calcium scandium telluride CaSc2Te4 [I422, #97]; r2SCAN+rVV10; computed smallest direct gap: 1.009 eV
CsFH [C2/m, #12]; DFT-HSE06; computed smallest direct gap: 7.398 eV
silver magnesium iodide Ag2MgI4 [P-42m, #111]; DFT-r2SCAN; computed smallest direct gap: 2.817 eV
Cd2GeS6Sn [R3, #146]; rev-vdW-DF2 (remark: doubtful: the gap is so narrow that the bands may be crossed or inverted); computed smallest direct gap: 0.301 eV
ScSb3Se4TeS [Pm], at 3 GPa; r2SCAN+D3(BJ); computed smallest direct gap: 0.578 eV
GaIn3SSe3 [Cm, #8], +2% biaxial strain in the (100) plane, other dimensions held; DFT-r2SCAN; computed smallest direct gap: 0.767 eV
Sc2Se3 (scandium sesquiselenide) [Immm, #71], +1% uniaxial strain along [010]; DFT (LDA); computed smallest direct gap: 1.128 eV; vs experimental value: unstrained Sc2Se3 (Fddd): band gap = 2.13 eV
ordered Sn0.25Si0.75 [Cm, #8], +3% biaxial strain in the (001) plane, other dimensions held; r2SCANh; computed smallest direct gap: 1.264 eV
Cd3Zn3Se2Te4 [Cm]; DFT-HSE06; computed smallest direct gap: 1.208 eV
cadmium mercury zinc sulfide CdHg2Zn2S5 [I-4m2, #119]; DSH; computed smallest direct gap: 1.914 eV
CdHg4SSe4 [Imm2, #44]; DFT-HSE06; computed smallest direct gap: 0.251 eV
C4H4Br2HgN2 [C2/c, #15]; DD-PBE0; computed smallest direct gap: 4.068 eV